{"compound": "Nb₃N", "space_group": "Pnma, no. 62", "method": "r2SCAN meta-GGA", "elastic constant (C44) [GPa]": 115, "elastic constant (C55) [GPa]": 123, "elastic constant (C66) [GPa]": 38.4}
{"compound": "Ba₄Mg₃Ag₂", "space_group": "C2/m, no. 12", "method": "r2SCAN meta-GGA", "elastic constant (C46) [GPa]": -2.5}
{"compound": "RbEuPO₄", "space_group": "Pnma, no. 62", "method": "r2SCAN meta-GGA", "elastic constant (C44) [GPa]": 12.6, "elastic constant (C55) [GPa]": 21.4, "elastic constant (C66) [GPa]": 31.6}
{"compound": "Ag₂AlCr₂S₆", "space_group": "C2/m, no. 12", "method": "r2SCAN meta-GGA", "elastic constant (C11) [GPa]": 112, "elastic constant (C12) [GPa]": 33.4, "elastic constant (C13) [GPa]": 31.6, "elastic constant (C22) [GPa]": 118, "elastic constant (C23) [GPa]": 23.7, "elastic constant (C33) [GPa]": 170}
{"compound": "MgZn₃Se₄", "space_group": "I-42m, no. 121", "method": "r2SCAN meta-GGA", "elastic constant (C11) [GPa]": 81.8, "elastic constant (C12) [GPa]": 50.1, "elastic constant (C13) [GPa]": 50.3, "elastic constant (C33) [GPa]": 81.7, "elastic constant (C44) [GPa]": 35.6, "elastic constant (C66) [GPa]": 35.6}
{"compound": "La₅CO₄", "space_group": "I4/m, no. 87", "method": "r2SCAN meta-GGA", "elastic constant (C11) [GPa]": 229, "elastic constant (C12) [GPa]": 78.5, "elastic constant (C13) [GPa]": 66.1, "elastic constant (C33) [GPa]": 234, "elastic constant (C44) [GPa]": 54.2, "elastic constant (C66) [GPa]": 65.3}
{"compound": "C₂H₁₈F₆N₈O₂Si", "space_group": "P-1, no. 2", "method": "r2SCAN+rVV10", "elastic constant (C11) [GPa]": 47.2, "elastic constant (C12) [GPa]": 12.9, "elastic constant (C13) [GPa]": 24.2, "elastic constant (C22) [GPa]": 26.4, "elastic constant (C23) [GPa]": 17.9, "elastic constant (C33) [GPa]": 40.0}
{"compound": "NiPd₂Cu₆", "space_group": "C2/m, no. 12", "method": "r2SCAN meta-GGA", "elastic constant (C46) [GPa]": -0.4}
{"compound": "YRu₂GeC", "space_group": "Cmcm, no. 63", "method": "r2SCAN meta-GGA", "elastic constant (C44) [GPa]": 58.9, "elastic constant (C55) [GPa]": 96.4, "elastic constant (C66) [GPa]": 66.7}
{"compound": "Sr₂CaAu", "space_group": "Cmcm, no. 63", "method": "r2SCAN meta-GGA", "elastic constant (C11) [GPa]": 37.0, "elastic constant (C12) [GPa]": 14.3, "elastic constant (C13) [GPa]": 19.2, "elastic constant (C22) [GPa]": 33.9, "elastic constant (C23) [GPa]": 10.0, "elastic constant (C33) [GPa]": 26.9}
{"compound": "C9H9CuNO2S", "space_group": "P-1", "method": "r2SCAN+rVV10", "elastic constant (C45) [GPa]": 2.6, "elastic constant (C46) [GPa]": 2.2, "elastic constant (C56) [GPa]": -0.3}
{"compound": "La₃Ag₂In₂", "space_group": "C2/m, no. 12", "method": "r2SCAN meta-GGA", "elastic constant (C46) [GPa]": 1.8}
{"compound": "gallium(III) sulfide", "space_group": "Cm, no. 8", "method": "r2SCAN+rVV10", "elastic constant (C44) [GPa]": 14.9, "elastic constant (C55) [GPa]": 14.8, "elastic constant (C66) [GPa]": 27.6, "elastic constant (C15) [GPa]": -1.8, "elastic constant (C25) [GPa]": -2.4, "elastic constant (C35) [GPa]": 6.4}
{"compound": "Sc₈GeP₃Se₄", "space_group": "R-3m, no. 166", "method": "r2SCAN meta-GGA", "elastic constant (C11) [GPa]": 171, "elastic constant (C12) [GPa]": 46.0, "elastic constant (C13) [GPa]": 56.6, "elastic constant (C33) [GPa]": 155, "elastic constant (C44) [GPa]": 72.7, "elastic constant (C14) [GPa]": -16.7}
{"compound": "Sc3Al2B2", "space_group": "Cmmm", "method": "r2SCAN meta-GGA", "elastic constant (C44) [GPa]": 124, "elastic constant (C55) [GPa]": 134, "elastic constant (C66) [GPa]": 122}
{"compound": "RhSn₂", "space_group": "Cmce, no. 64", "method": "r2SCAN meta-GGA", "elastic constant (C44) [GPa]": 50.2, "elastic constant (C55) [GPa]": 50.8, "elastic constant (C66) [GPa]": 51.5}
{"compound": "YAgSe₂", "space_group": "P2₁2₁2₁, no. 19", "method": "r2SCAN meta-GGA", "elastic constant (C44) [GPa]": 28.8, "elastic constant (C55) [GPa]": 27.7, "elastic constant (C66) [GPa]": 22.7}
{"compound": "palladium dioxide", "space_group": "R-3m, no. 166", "method": "r2SCAN+rVV10", "elastic constant (C11) [GPa]": 323, "elastic constant (C12) [GPa]": 97.3, "elastic constant (C13) [GPa]": 35.3, "elastic constant (C33) [GPa]": 57.7, "elastic constant (C44) [GPa]": 17.7, "elastic constant (C14) [GPa]": -3.8}
{"compound": "Cu₅O₄(AsO₄)₂", "space_group": "P-1, no. 2", "method": "r2SCAN meta-GGA", "elastic constant (C44) [GPa]": 22.4, "elastic constant (C55) [GPa]": 51.3, "elastic constant (C66) [GPa]": 44.4, "elastic constant (C14) [GPa]": -17.5, "elastic constant (C15) [GPa]": 4.3, "elastic constant (C16) [GPa]": -11.0}
{"compound": "YCu₄Al₈", "space_group": "I4/mmm, no. 139", "method": "r2SCAN meta-GGA", "elastic constant (C11) [GPa]": 210, "elastic constant (C12) [GPa]": 69.9, "elastic constant (C13) [GPa]": 62.3, "elastic constant (C33) [GPa]": 214, "elastic constant (C44) [GPa]": 67.6, "elastic constant (C66) [GPa]": 81.8}
{"compound": "K₂Sr₃Br₈", "space_group": "C2/m, no. 12", "method": "r2SCAN+rVV10", "elastic constant (C44) [GPa]": 4.1, "elastic constant (C55) [GPa]": 5.6, "elastic constant (C66) [GPa]": 2.4, "elastic constant (C15) [GPa]": -0.2, "elastic constant (C25) [GPa]": 0.2, "elastic constant (C35) [GPa]": 0.0}
{"compound": "V₂S", "space_group": "P4/nmm, no. 129", "method": "r2SCAN+rVV10", "elastic constant (C11) [GPa]": 307, "elastic constant (C12) [GPa]": 81.8, "elastic constant (C13) [GPa]": 20.9, "elastic constant (C33) [GPa]": 67.9, "elastic constant (C44) [GPa]": 31.9, "elastic constant (C66) [GPa]": 132}
{"compound": "Zr₆PdSb₂", "space_group": "P-62m, no. 189", "method": "r2SCAN meta-GGA", "elastic constant (C11) [GPa]": 209, "elastic constant (C12) [GPa]": 86.8, "elastic constant (C13) [GPa]": 83.6, "elastic constant (C33) [GPa]": 173, "elastic constant (C44) [GPa]": 75.6}
{"compound": "Ti₂TeSe₃", "space_group": "C2/m, no. 12", "method": "r2SCAN+rVV10", "elastic constant (C44) [GPa]": 38.9, "elastic constant (C55) [GPa]": 23.6, "elastic constant (C66) [GPa]": 15.3, "elastic constant (C15) [GPa]": -7.3, "elastic constant (C25) [GPa]": -2.8, "elastic constant (C35) [GPa]": -22.7}